Q: What does PET-OMat-S (machine-learned potential) give for In4Ga3AlAs8 [P-4m2]?
A: The unit cell volume is 425.7 Å³, the number of formula units Z is 1 and the volume per atom is 26.61 Å³.

Q: What does PBE+D3(BJ) give for InS [C2/m]?
A: The unit cell volume is 182.9 Å³, the number of formula units Z is 4 and the volume per atom is 22.87 Å³.

Task: estimate the r2SCAN result for ordered AlP0.8Sb0.2 [I-4m2].
Answer: unit cell volume 442.5 Å³ and number of atoms in the cell 20

Task: estimate the SevenNet-0 (machine-learned potential) result for AuNi2Sn3 [P63/mmc].
Answer: unit cell volume 231.7 Å³, number of formula units Z 2 and volume per atom 19.31 Å³

Task: estimate the LDA result for Ge3SiC2 [P3m1].
Answer: unit cell volume 89.73 Å³ and number of formula units Z 1

Task: estimate the HSE06 result for CaLaZnNbO6 [P1].
Answer: unit cell volume 124.6 Å³, number of atoms in the cell 10 and volume per atom 12.46 Å³

Task: estimate the r2SCAN result for Li2CuAlP2 [I-42d].
Answer: unit cell volume (Z = 4) 357.1 Å³

Q: What does r2SCAN+rVV10 give for NaAlTe2 [Pna21]?
A: The unit cell volume is 504.6 Å³ and the number of formula units Z is 4.

Q: What does SevenNet-l3i5 (machine-learned potential) give for La2FeAlO6 [P4/mmm]?
A: The unit cell volume (10 atoms) is 115.7 Å³.

Q: What does PBE0 give for TmBO3 [P-62c]?
A: The unit cell volume (20 atoms) is 247.6 Å³.

Q: What does BEEF-vdW give for Ba3PtO4 [I4/mmm]?
A: The unit cell volume (16 atoms) is 302.4 Å³ and the volume per atom is 18.90 Å³.

Q: What does r2SCAN+rVV10 give for ZrRuP2 [Pbcm]?
A: The unit cell volume (16 atoms) is 256.8 Å³ and the volume per atom is 16.05 Å³.

Q: What does vdW-DF-cx give for Y3Sc2Al3O12 garnet?
A: The unit cell volume (Z = 8) is 1869 Å³.

Q: What does r2SCAN give for Ti6C3O2 [C2/m]?
A: The unit cell volume is 237.2 Å³, the number of formula units Z is 2 and the volume per atom is 10.78 Å³.

Task: estimate the r2SCAN result for Sc5NbN6 [C2/m].
Answer: unit cell volume (Z = 2) 267.1 Å³

Task: estimate the PBEsol result for Sr4SbPBr2 [I-4m2].
Answer: unit cell volume 523.6 Å³ and number of formula units Z 2

Q: What does r2SCAN+U give for Li2ZrMoO6 [R3]?
A: The unit cell volume (hexagonal axes, Z = 3) is 321.3 Å³ and the volume per atom is 10.71 Å³.

Q: What does TPSS give for SrIr2Si2 [I4/mmm]?
A: The unit cell volume is 177.2 Å³ and the number of atoms in the cell is 10.

Task: estimate the HSE06 result for ZnAlSbSe [R3m].
Answer: unit cell volume (hexagonal axes) 317.0 Å³ and number of atoms in the cell 12

Task: estimate the MACE-MPA-0 (machine-learned potential) result for AlGeTaO6 [P42nm].
Answer: unit cell volume (18 atoms) 184.8 Å³

Task: estimate the PBEsol result for Al2SnS4 [Cmcm].
Answer: unit cell volume 515.8 Å³ and number of formula units Z 4

Task: estimate the r2SCAN+U result for GdMnO3 [Pnma].
Answer: unit cell volume (Z = 4) 233.2 Å³ and volume per atom 11.66 Å³

Q: What does r2SCAN+rVV10 give for NaZnSb [P4/nmm]?
A: The unit cell volume (6 atoms) is 142.9 Å³.

Task: estimate the PBEsol result for CoPtNi4Si6 [Pmm2].
Answer: unit cell volume 141.3 Å³ and number of atoms in the cell 12